hexagonal InTe (indium monotelluride) [No. 187] / r²SCAN+rVV10 / single-layer electron affinity 3.73 eV / layer thickness z_max − z_min from atomic coordinates 5.55 Å / strain ε of the layer when freed from the bulk -0.3 % / layer-to-layer distance in the crystal 8.89 Å / min. interlayer contact length 4.17 Å
moganite (silica) [No. 15] / r2SCAN / E_f -3.02 eV/atom [expt.: SiO2 (alpha, P3121): formation enthalpy -910.94 kJ/mol (298 K)]
tetragonal VSiSb [No. 129], (100)-oriented surface, film 8.8 angstroms in thickness / MVS (remark: doubtful) / WF 4.55 eV
orthorhombic RbLuMnTe₃ [No. 63] / r2SCAN / antiferromagnetic transition temperature 112 K / magnetic ordering temperature in the mean-field approximation 227 K / Curie–Weiss temperature -276 K / energy span of the magnon dispersion 27 meV / maximum magnon velocity 18 km/s / smallest spin wave velocity 0.25 km/s
La2MgZnTe5 [Cmc21] / r²SCAN+rVV10 / shear modulus μ 27.3 GPa / modulus of elasticity 69.9 GPa / transverse contraction ratio 0.28 / crystallographic density D_x 6.21 g cm⁻³ / bulk modulus B 52.5 GPa / universal elastic anisotropy (A_U) 0.07
tetragonal ordered Ga₀.₂Al₀.₈As [No. 119], (100)-oriented surface, film 8.0 angstroms in thickness / HSE06 / computed minimum direct band gap 2.297 eV
rhombohedral Sc₂AsS [No. 166] / r2SCAN / bulk elastic modulus 96 GPa
FeSbO2F2 [C2/c], (11-1) surface / r²SCAN+U / surface ionization potential (IP) 6.38 eV